Formula	Symmetry	Method	Result
ordered CuGeAs$_{1.5}$P$_{0.5}$	C2, #5	HSE06	calculated band gap 0.00 eV
Fm-3m CaS(100) on F-43m InP(110)	-	r2SCAN+rVV10	work of separation 0.650 J/m²; shortest distance across 2.81 Å; interface dipole -1.44 eV